crystal, space group, system, method, remark, result
C22H30FeO4, "P-1, triclinic", -, r2SCAN+rVV10, -, bulk over shear modulus 1.78; longitudinal sound speed 3.73 km/s; transverse sound speed 2.11 km/s; mean sound speed 2.35 km/s; Debye temperature 344 K; minimum lattice thermal conductivity 1.1 W/(m K)
LaYBi2, R-3m, -1% biaxial strain in the (10-10) plane, PBEsol, without LO-TO splitting, highest zone-center phonon 160 cm-1
Sr4Ta2O9, P63/m, interstitial H, DD-RSH-CAM, -, transition level above valence band (+1/-1) 5.17 eV; transition level below conduction band (+1/-1) 2.45 eV
Hf2ZrPt4Sb4, "I-42m, tetragonal", -, r2SCAN, signs depend on the cell's orientation, ions' part of the Pockels coefficient (r41) -0.62 pm/V; ions' part of the Pockels coefficient (r63) -0.59 pm/V